| crystal | symmetry | case | functional | remark | lattice thermal conductivity within one 100 nm grain (a) [W/(m K)] | lattice thermal conductivity within one 100 nm grain (b) [W/(m K)] | lattice thermal conductivity within one 100 nm grain (c) [W/(m K)] |
|---|---|---|---|---|---|---|---|
| CaSc2Se4 | P2/m | at 600 K | r2SCAN+rVV10 | - | 2.6 | 3.2 | 1.6 |
| double perovskite La<sub>2</sub>CoTiO<sub>6</sub> | - | at 300 K | r2SCAN+U | - | 2.7 | 2.4 | 2.8 |
| CoMnTeO6 | P42nm | at 600 K | r2SCAN+U | - | 7.0 | 7.0 | 7.3 |
| NaLiSiF<sub>6</sub> | P312 | at 300 K | r2SCAN | - | 2.5 | 2.5 | 1.6 |
| NiMnO<sub>2</sub>(OH) | Cmc2<sub>1</sub> | at 600 K | r2SCAN+U | - | 13 | 3.4 | 4.6 |
| tetragonal lanthanum orthoniobate | - | at 600 K | r2SCAN | - | 1.9 | 1.9 | 1.6 |
| MnSc<sub>2</sub>TeO<sub>8</sub> | Cmmm | at 600 K | r2SCAN+U | - | 6.9 | 4.9 | 9.8 |
| strontium aluminum sulfide (SrAl<sub>4</sub>S<sub>7</sub>) | Pmn2<sub>1</sub> | at 600 K | r2SCAN | - | 0.56 | 0.75 | 0.79 |
| calcium beryllium nitride (CaBe<sub>2</sub>N<sub>2</sub>) | I4/mcm | at 300 K | r2SCAN | - | 16 | 16 | 6.6 |
| ThWO<sub>4</sub>(TeO<sub>3</sub>) | P2<sub>1</sub>/c | at 300 K | r2SCAN | - | 2.4 | 1.3 | 1.1 |
| potassium platinum carbide (K<sub>2</sub>PtC<sub>2</sub>) | P-3m1 | at 300 K | r2SCAN | - | 1.6 | 1.6 | 16 |
| Gd<sub>4</sub>GeO<sub>8</sub> | Pnma | at 300 K | r2SCAN | - | 1.6 | 2.5 | 2.7 |
| copper cadmium aluminum telluride (CuCdAlTe<sub>3</sub>) | Cm | at 300 K | r2SCAN+rVV10 | - | 2.1 | 3.5 | 2.1 |
| calcium zinc antimonide (Ca<sub>2</sub>ZnSb<sub>2</sub>) | Ibam | at 600 K | r2SCAN+rVV10 | - | 0.76 | 0.66 | 0.91 |
| orthorhombic iron disulphide | - | at 600 K | r2SCAN | - | 17 | 18 | 26 |
| Cs4Au2BiSb | Amm2 | at 300 K | r2SCAN+rVV10 | - | 0.30 | 0.44 | 0.28 |
| Al<sub>5</sub>C<sub>3</sub>N | P6<sub>3</sub>/mmc | at 600 K | r2SCAN | - | 7.1 | 7.1 | 5.8 |
| K<sub>2</sub>YbMgBi<sub>2</sub> intermetallic | P-4m2 | at 300 K | r2SCAN+rVV10 | - | 1.3 | 1.3 | 0.55 |
| NaErSe2 | R-3m | at 600 K | r2SCAN | - | 1.8 | 1.8 | 0.60 |
| CaMgSn intermetallic | P-62m | at 300 K | r2SCAN | - | 2.0 | 2.0 | 2.4 |
| Cd<sub>2</sub>P<sub>3</sub>Cl | C2/c | at 300 K | r2SCAN | - | 1.4 | 0.96 | 1.6 |
| CrSbSe4 | C2/m | at 300 K | r2SCAN+rVV10 | metallic, and in good metals electrons carry most of the heat; the lattice part leaves out scattering by electrons, so may be too high | 1.0 | 9.9 | 7.7 |
| YScO<sub>2</sub>Te | P2<sub>1</sub>/m | at 600 K | r2SCAN | - | 1.6 | 3.6 | 2.5 |
| LuOBr | P4/nmm | at 300 K | r2SCAN+rVV10 | - | 6.4 | 6.4 | 0.53 |
| YHSe | P-6m2 | at 300 K | r2SCAN | - | 15 | 15 | 18 |
| PrZnSbO | P4/nmm | at 300 K | r2SCAN | - | 3.4 | 3.4 | 1.1 |
| SrCa3S4 | Cmmm | at 600 K | r2SCAN | - | 3.2 | 2.8 | 3.7 |
| alpha-MgH2 | P42/mnm | at 600 K | r2SCAN | - | 9.9 | 9.9 | 15 |
| MnGeSe<sub>4</sub> | P2/m | at 300 K | r2SCAN+rVV10 | metallic, and in good metals electrons carry most of the heat; the lattice part leaves out scattering by electrons, so may be too high | 8.2 | 9.3 | 1.6 |
| LiBeBO<sub>3</sub> | P-1 | at 300 K | r2SCAN | - | 15 | 16 | 7.5 |
| zinc scandium aluminum oxide (Zn<sub>3</sub>ScAlO<sub>6</sub>) | R3m | at 300 K | r2SCAN | - | 16 | 16 | 3.9 |
| CoCrF6 | P-1 | at 600 K | r2SCAN+U | - | 3.6 | 3.8 | 4.9 |